Simulation summary

formula & symmetry & case & theory & result \\
\hline
Y$_{3}$GaSe$_{2}$ & Immm & +2% (001) biaxial strain & r2SCAN meta-GGA & largest Se–ligand distance in the first coordination shell 2.969 angstrom; ε$_{⊥}$ (normal to the (001) plane) -1.371 % \\
Hf$_{2}$SnPtSe$_{8}$ & P2/m & -2.4% uniaxial deformation along [100] & r2SCAN+D3(BJ) & largest Se–ligand distance in the first coordination shell 2.697 angstrom; mean ε$_{trans}$ 0.843 % \\
Hg$_{2}$Cd$_{2}$Se$_{3}$Te & Pm & +0.75% (100) biaxial strain & r2SCAN meta-GGA & largest Se–ligand distance in the first coordination shell 2.716 angstrom; ε$_{⊥}$ (normal to the (100) plane) -0.637 % \\